DFT results

Compound, Space group, Functional, Hyperbolic window width [eV], Mean interband ε″ (800–2500 nm)
SnTa3S6, P63/mcm, DFT (r2SCAN), 0.19, 2.5
Ga3Cu4PdY2, P-4m2, DFT (r2SCAN), 0.00, 47
AgPd6Sc5, Immm, DFT (r2SCAN), 0.00, 33
Cu2La, P6/mmm, DFT (r2SCAN), 0.00, 43